Computed values

orthorhombic In₂GaPAs₂ (Imm2) by r²SCAN -> volume of the unit cell 306.2 Å³, number of atoms in the cell 12
monoclinic Li₂NiMn₂AlO₈ (C2/m) by r²SCAN -> unit cell volume (Z = 2) 261.8 Å³